Compound & Space group & Theory & Result \\
\hline
LaRhPdSnSb & P4/nmm & r²SCAN & field gradient Vzz (Sb) 1.03 ×10²¹ V/m²; field gradient's asymmetry (Sb) 0.00; quadrupole coupling size (Sb) 13.5 MHz; highest NQR line (Sb) 4.06 MHz \\
Y4MgMn3O12 & P-1 & r²SCAN+U & field gradient Vzz (Mg) -0.91 ×10²¹ V/m²; field gradient's asymmetry (Mg) 0.95; quadrupole coupling size (Mg) 4.40 MHz; highest NQR line (Mg) 1.17 MHz \\
FePd6Bi & Fm-3m & r²SCAN & field gradient Vzz (Fe) -3.44 ×10²¹ V/m²; field gradient's asymmetry (Fe) 0.00; field gradient Vzz (Pd) 8.09 ×10²¹ V/m²; field gradient's asymmetry (Pd) 0.81; quadrupole coupling size (Pd) 129 MHz; highest NQR line (Pd) 35.2 MHz \\
SbH & C2/m & r²SCAN+rVV10 & field gradient Vzz (Sb) -13.7 ×10²¹ V/m²; field gradient's asymmetry (Sb) 0.02; quadrupole coupling size (Sb) 180 MHz; highest NQR line (Sb) 53.9 MHz; field gradient Vzz (H) 3.22 ×10²¹ V/m²; field gradient's asymmetry (H) 0.00 \\
Ca2Pt3AuSi4 & P-4m2 & r²SCAN & field gradient Vzz (Ca) 1.03 ×10²¹ V/m²; field gradient's asymmetry (Ca) 0.33; quadrupole coupling size (Ca) 1.02 MHz; highest NQR line (Ca) 0.216 MHz \\
ordered Cs0.5Rb0.5AlI4 & R-3 & r²SCAN+rVV10 & field gradient Vzz (Cs) -2.91 ×10²¹ V/m²; field gradient's asymmetry (Cs) 0.00; quadrupole coupling size (Cs) 0.242 MHz; highest NQR line (Cs) 0.052 MHz; field gradient Vzz (Rb) -0.111 ×10²¹ V/m²; field gradient's asymmetry (Rb) 0.00 \\
Y2Ru2Zn & C2/c & r²SCAN & field gradient Vzz (Zn) -6.43 ×10²¹ V/m²; field gradient's asymmetry (Zn) 0.42; quadrupole coupling size (Zn) 19.0 MHz; highest NQR line (Zn) 5.51 MHz \\
UNi2Si2 & I4/mmm & r²SCAN & field gradient Vzz (Ni) 0.67 ×10²¹ V/m²; field gradient's asymmetry (Ni) 0.00; quadrupole coupling size (Ni) 2.62 MHz; highest NQR line (Ni) 1.31 MHz; field gradient Vzz (Si) 2.39 ×10²¹ V/m²; field gradient's asymmetry (Si) 0.00 \\
Sr2Ir2Ga2B & C2/m & r²SCAN & field gradient Vzz (Sr) -2.74 ×10²¹ V/m²; field gradient's asymmetry (Sr) 0.03; quadrupole coupling size (Sr) 20.2 MHz; highest NQR line (Sr) 3.36 MHz; field gradient Vzz (Ga) 8.96 ×10²¹ V/m²; field gradient's asymmetry (Ga) 0.86 \\
SrCu3Zn2 & Cmcm & r²SCAN & field gradient Vzz (Sr) 4.11 ×10²¹ V/m²; field gradient's asymmetry (Sr) 0.77; quadrupole coupling size (Sr) 30.3 MHz; highest NQR line (Sr) 4.80 MHz; field gradient Vzz (Zn) 2.56 ×10²¹ V/m²; field gradient's asymmetry (Zn) 0.44 \\
Co2Ni5Rh5 & C2/m & r²SCAN & field gradient Vzz (Co) 1.92 ×10²¹ V/m²; field gradient's asymmetry (Co) 0.65; quadrupole coupling size (Co) 19.5 MHz; highest NQR line (Co) 3.99 MHz \\
Cs2TeI4Cl2 & I4/mmm & r²SCAN+rVV10 & field gradient Vzz (Cs) -0.97 ×10²¹ V/m²; field gradient's asymmetry (Cs) 0.00; quadrupole coupling size (Cs) 0.080 MHz; highest NQR line (Cs) 0.017 MHz; field gradient Vzz (Te) 20.5 ×10²¹ V/m²; field gradient's asymmetry (Te) 0.00 \\
Tl2LaYSe4 & P2/m & r²SCAN+rVV10 & field gradient Vzz (La) 3.79 ×10²¹ V/m²; field gradient's asymmetry (La) 0.53; quadrupole coupling size (La) 18.9 MHz; highest NQR line (La) 3.92 MHz; field gradient Vzz (Y) 1.35 ×10²¹ V/m²; field gradient's asymmetry (Y) 0.11 \\
Ba3Yb2O5Te & P4/mmm & r²SCAN & field gradient Vzz (Te) 12.2 ×10²¹ V/m²; field gradient's asymmetry (Te) 0.01 \\
NdRh2B2C & I4/mmm & r²SCAN & field gradient Vzz (C) -2.77 ×10²¹ V/m²; field gradient's asymmetry (C) 0.00 \\
Sc3Rh2Ga3Ge & P-62m & r²SCAN & field gradient Vzz (Sc) 2.61 ×10²¹ V/m²; field gradient's asymmetry (Sc) 0.15; quadrupole coupling size (Sc) 13.9 MHz; highest NQR line (Sc) 2.97 MHz; field gradient Vzz (Rh) 12.3 ×10²¹ V/m²; field gradient's asymmetry (Rh) 0.00 \\